## tetragonal PtS, external pressure of 3 GPa
PBEsol results
bulk modulus: 163 GPa

## TaVN2 [P-6m2, no. 187]
PBEsol results
formation energy: -1.20 eV per atom

## RhBr2Cl [Fddd, no. 70]
r2SCAN+rVV10 results
density: 5.04 g/cm³
energy above competing phases: 0 meV/atom
cohesive energy: 3.21 eV/atom

## BeNF7 [Cmc2_1, no. 36]
r2SCAN+rVV10 results
magnetic moment: 0.00 μB per atom

## Ba2TiSnO6 [P4/mmm, no. 123]
PBEsol results
calculated band gap: 1.93 eV

## NaScIn2F6 [Fm-3m, no. 225]
HSE06 results
calculated band gap: 4.20 eV

## K3FeTe2O9 [P-1]
r2SCAN results
density: 4.22 g/cm³
energy above competing phases: -3 meV/atom
cohesive energy: 4.01 eV/atom

## CrOCl [Pmmn], sheet, 2 layers
r2SCAN+rVV10 results
cleavage energy: 0.25 J/m²